Pt3HfMg2 (space group No. 123) by MACE-MPA-0 (machine-learned potential) -> mean atomic volume 17 A^3/atom